Formula  Space group  Method  Spectral width of the hyperbolic regime [eV]  Average interband ε₂ between 800 and 2500 nm
Mg$_{4}$Pt$_{3}$Zn  I4/mmm  DFT-r2SCAN  0.00  52